First-principles data

FeIr4In3 (P4/mmm) | HSE06 (remark: another spin order may be lower) | total spin moment: 4.64 μB/formula unit
CsK5B12O20Br2 (Pm) | PBE0 | total spin moment: 0.00 μB/formula unit